First-principles data

r²SCAN with spin–orbit coupling predicts that p-type carriers in tetragonal Ag2GaAlO4 (space group I-4) (remark: The undoped crystal's own electrons and holes change the coefficient by 10 μV/K or more up to 10¹⁸ per cm³ at 600 K and up to 10¹⁹ at 900 K, and the second set's often at heavier doping and lower temperature too. Those values, of which some even have their sign reversed, hang on the gap, and on giving electrons and holes the same relaxation time. r2SCAN usually makes a gap too narrow. HSE06 gives these bands a gap of 1.95 eV) has a Seebeck coefficient (1e+18 cm⁻³ doping, 900 K) of -358 μV/K, a Seebeck coefficient (1e+19 cm⁻³ doping, 900 K) of 172 μV/K, a Seebeck coefficient (1e+20 cm⁻³ doping, 900 K) of 455 μV/K and a Seebeck coefficient (1e+21 cm⁻³ doping, 900 K) of 265 μV/K.
r²SCAN with spin–orbit coupling gives electrons in the conduction band of hexagonal CaGa2P2 (space group P63/mmc) (remark: The undoped crystal's own electrons and holes change the coefficient by 10 μV/K or more up to 10¹⁸ per cm³ at 600 K and up to 10¹⁹ at 900 K, and the second set's often at heavier doping and lower temperature too. Those values hang on the gap, and on giving electrons and holes the same relaxation time. r2SCAN usually makes a gap too narrow. HSE06 gives these bands a gap of 0.76 eV) a Seebeck coefficient (1e+18 cm⁻³ doping, 900 K) of -55 μV/K, a Seebeck coefficient (1e+19 cm⁻³ doping, 900 K) of -345 μV/K, a Seebeck coefficient (1e+20 cm⁻³ doping, 900 K) of -299 μV/K and a Seebeck coefficient (1e+21 cm⁻³ doping, 900 K) of -127 μV/K.
HSE06 with spin–orbit coupling predicts that electrons in the conduction band of orthorhombic Ba3SnO (space group Imma) has a Seebeck coefficient (1e+18 cm⁻³ doping, 900 K) of 23 μV/K, a Seebeck coefficient (1e+19 cm⁻³ doping, 900 K) of 6 μV/K, a Seebeck coefficient (1e+20 cm⁻³ doping, 900 K) of -99 μV/K and a Seebeck coefficient (1e+21 cm⁻³ doping, 900 K) of -94 μV/K.
HSE06 with spin–orbit coupling gives electrons in the conduction band of monoclinic strontium germanate (space group C2/c) a Seebeck coefficient (1e+18 cm⁻³ doping, 900 K) of -525 μV/K, a Seebeck coefficient (1e+19 cm⁻³ doping, 900 K) of -329 μV/K and a Seebeck coefficient (1e+20 cm⁻³ doping, 900 K) of -149 μV/K.